* GaIrMg (space group I4mm, no. 107), -1% biaxial strain in the (001) plane: r²SCAN (remark: doubtful) longest distance from Ga to its first shell of neighbours 3.299 Å
* Nb$_2$GaScO$_8$ (space group P$\bar{1}$, no. 2): r²SCAN longest distance from Ga to its first shell of neighbours 2.125 Å